DFT results

wolframite-type ZnWO₄(111) deposited on monoclinic TaON(111̄) by r2SCAN+rVV10 → work of separation 1.70 J/m², shortest distance across 2.02 Å, interface dipole 0.560 eV